Computed values

compound & space group & functional & remark & result \\
\hline
Heusler TaRu2Al & Fm-3m & HSE06 hybrid DFT & - & volume of the unit cell (Z = 4) 229.9 Å³; volume per atom 14.37 Å³ \\
Sr2Pd4GeSb3 & P-4m2 & r2SCAN meta-GGA & - & volume of the unit cell 225.3 Å³; number of formula units Z 1 \\
Mg3Zn2O5 & R-3m & SevenNet-l3i5 (machine-learned potential) & - & volume of the unit cell (hexagonal axes) 295.7 Å³; number of formula units Z 3 \\
Cu4TiTe4 & I-42m & PET-OMAD-S (machine-learned potential) & - & volume of the unit cell 417.1 Å³; number of atoms in the cell 18 \\
Ru2Sn3 & Pbcn & r2SCAN meta-GGA & - & volume of the unit cell 763.2 Å³; number of atoms in the cell 40 \\
CsBi2 & Fd-3m & GGA-PBEsol & - & volume of the unit cell 894.6 Å³; number of formula units Z 8 \\
Ta3NbW2 & P4/mmm & HISS & - & volume of the unit cell 102.8 Å³; number of formula units Z 1 \\
TiCoPtZn & F-43m & PET-OMat-S (machine-learned potential) & not the ground state & volume of the unit cell (Z = 4) 223.0 Å³; volume per atom 13.94 Å³ \\
Ag2TcI6 & R-3 & rVV10 & - & volume of the unit cell (hexagonal axes, 27 atoms) 878.4 Å³; volume per atom 32.53 Å³ \\
K3TaV2O9 & P4/mmm & r2SCAN meta-GGA & - & volume of the unit cell 174.2 Å³; number of formula units Z 1 \\
PbSiC2 & P3m1 & GGA-PBEsol & - & volume of the unit cell (Z = 1) 55.64 Å³ \\
Ru9Rh6PdAu8 & P-62m & r2SCAN meta-GGA & - & volume of the unit cell (Z = 1) 358.6 Å³; volume per atom 14.94 Å³ \\
TaNb4S8 & P63/mmc & r2SCAN meta-GGA & - & volume of the unit cell (26 atoms) 482.8 Å³; volume per atom 18.57 Å³ \\
CoMnP2 & Pmn21 & GGA-PBEsol & - & volume of the unit cell 88.27 Å³; number of formula units Z 2 \\
K3BaSbTe & Pmma & r²SCAN+rVV10 & - & volume of the unit cell (Z = 4) 899.3 Å³; volume per atom 37.47 Å³ \\
Rh7Co2 & P-31m & SevenNet-l3i5 (machine-learned potential) & not the ground state & volume of the unit cell (Z = 1) 122.3 Å³ \\
CaSc2ZrO6 & P21/c & GGA-PBEsol & - & volume of the unit cell (20 atoms) 251.5 Å³ \\
Ca2Ni2Ga & C2/c & r2SCAN meta-GGA & - & volume of the unit cell (Z = 4) 380.8 Å³ \\
UPtIn & P-62m & GGA-PBEsol & - & volume of the unit cell 188.4 Å³; number of formula units Z 3 \\
Li2MnF6 & Cmmm & GGA-PBEsol & - & volume of the unit cell (36 atoms) 389.8 Å³; volume per atom 10.83 Å³ \\
cubic MnV2O4 & - & RPBE & - & volume of the unit cell (Z = 8) 629.4 Å³ \\
Mg4H5F3 & Imm2 & GGA-PBE & - & volume of the unit cell 257.0 Å³; number of atoms in the cell 24; volume per atom 10.71 Å³ \\
Ru2PtNiSi4 & Amm2 & PET-OMat-S (machine-learned potential) & - & volume of the unit cell (Z = 2) 212.6 Å³ \\
MgCd4S3Te2 & I-4m2 & HSE06 hybrid DFT & - & volume of the unit cell 576.0 Å³; number of formula units Z 2; volume per atom 28.80 Å³ \\